First-principles data

copper(111) (Fm-3m) on a zinc germanium phosphide (110) (I-42d) substrate was studied in r²SCAN+rVV10, where its shortest distance across equals 2.25 Å and its interface dipole equals 0.101 eV.

Within r²SCAN with spin–orbit coupling, C12H13ClO4 in P-1 is found to have a valence spin splitting of 0.00 meV, a valence spin splitting coefficient α of 0.00 eV Å, a conduction spin splitting of 0.00 meV and a conduction spin splitting coefficient α of 0.00 eV Å.

Within r²SCAN with HSE06 band edges, a vacant oxygen site (Va_O) in LaYZn2As2O2 in P4mm (remark: further charges may be stable) is found to have an emission width at 300 K (electron capture at charge +2) of 0.42 eV.

TiVMn2S8 in P-1 (P-1 order with 33% unlike pairs) was studied in PBEsol+DMFT, where its largest lasting moment of a d shell in the paramagnet equals 2.893 μB and its largest instantaneous moment of a d shell equals 3.169 μB.

The (101) surface of γ-Nb4N3 in I4/mmm (ending in half a plane of Nb over NbN) was studied in r2SCAN, where its outer atoms move out from slab middle (Nb) equals -0.29 Å.

Within HSE06, SnGe4 in Imma is found to have a formation energy of 0.0 eV per atom.

RbGaH2 in Pnma (at 300 K) was studied in r2SCAN, where its median speed (heat carriers) equals 1.7 km/s and its median lifetime (heat carriers) equals 6.7 ps.

Al3Si2O7(OH)3 in P-1 was studied in r2SCAN, where its bulk modulus equals 138 GPa.

Within r2SCAN, Cs2Pd(NO2)2Cl2 in P-1 is found to have an energy above hull of 55 meV/atom, a cohesive energy of 3.67 eV/atom and a density of 3.31 g/cm³.

TlAgMg2F6 in Fm-3m was studied in HSE06, where its theoretical least direct gap equals 5.13 eV, its theoretical band gap with spin-orbit coupling equals 4.00 eV and its theoretical least direct gap with spin-orbit coupling equals 5.08 eV.

Within HSE06, Ba2AuScO6 in R-3m is found to have a theoretical band gap of 3.7 eV.

Within r2SCAN, ScPdZn in Cmcm is found to have a bulk modulus of 114 GPa.